When titanium-vacancy-assisted migration of titanium-site zirconium in anatase TiO2 (-4 charge state) is calculated with r2SCAN meta-GGA (remark: The r2SCAN search in 96 sites also met a path whose top is at only about 2.0 eV; this method missed its lab check), the migration barrier (in all three dimensions) is 2.53 eV.